DFT results

compound & symmetry & functional & result \\
\hline
Th4C2Cl5 & Immm & DFT-r2SCAN & cell volume 508.2 Å³; number of formula units Z 2 \\
B2Cl3I3 & Pm & r²SCAN+D3(BJ) & unit-cell volume (8 atoms) 273.2 Å³ \\
Cs2BaS2 & #72 & r²SCAN+rVV10 & cell volume (Z = 4) 856.6 Å³; volume per atom 42.83 Å³ \\
NaBa2Ta3O10 & #119 & r²SCAN+rVV10 & unit cell volume (32 atoms) 469.4 Å³; volume per atom 14.67 Å³ \\